Computed values

[r2SCAN] Ni5Al in Cmmm: interband ε2 (0.5 eV) = 82, interband ε2 (0.75 eV) = 62, interband ε2 (1 eV) = 52, interband ε2 (1.25 eV) = 40, interband ε2 (1.5 eV) = 31, interband ε2 (2 eV) = 22
[r2SCAN] CaSi2O5 in P-1: rms displacement along one axis at 0 K (Ca) = 0.047 Å, rms displacement along one axis at 0 K (Si) = 0.039 Å, rms displacement along one axis at 0 K (O) = 0.052 Å